Calculated properties

r²SCAN+rVV10 run on Ba6TeSe3S2 (C2/m) finished: mean on-site interatomic force constant (IFC) for Ba = 68 N/m, mean on-site interatomic force constant (IFC) for Te = 75 N/m, mean on-site interatomic force constant (IFC) for Se = 59 N/m, mean on-site interatomic force constant (IFC) for S = 51 N/m
r²SCAN run on Y2Ni3ZnGa4 (P-4m2) finished: yttrium 4d occupation number per atom = 2.1, occupied Y 4d band centre relative to EF = -2.41 eV, nickel 3d occupation number per atom = 8.9, occupied Ni 3d band centre relative to EF = -1.80 eV, zinc 3d occupation number per atom = 9.9, occupied Zn 3d band centre relative to EF = -7.53 eV
r²SCAN run on Ba3Zr2O7 (I4/mmm) finished: bulk modulus = 130 GPa
r²SCAN run on BaSn2 (0001) (No. 164), terminated by a half-occupied layer of Ba over Sn finished: work function Φ = 1.5 eV
r²SCAN run on LaScGe (No. 139) finished: C11 = 117 GPa, C12 = 43.0 GPa, C13 = 33.4 GPa, C33 = 127 GPa, C44 = 36.5 GPa, C66 = 62.6 GPa
HSE06 run on Sr6S5Se (No. 12), +1.5% biaxial strain in the (001) plane finished: lowest zone-center optical phonon frequency (negative if imaginary) = 91.95 cm⁻¹
r²SCAN run on Sr2Ca(BO3)2 (No. 12) finished: boron 2p occupation number per atom = 1.0, centroid of the occupied B 2p PDOS (E_VBM = 0) = -4.12 eV, oxygen 2p occupation number per atom = 5.1, centroid of the occupied O 2p PDOS (E_VBM = 0) = -2.40 eV
PBE0 run on wurtzite beryllia, complex of an O-site vacancy and a substitutional F impurity at the O site finished: (3+/+) CTL above the VBM = 3.84 eV, (+/0) CTL above the VBM = 7.50 eV, (0/−) CTL above the VBM = 7.71 eV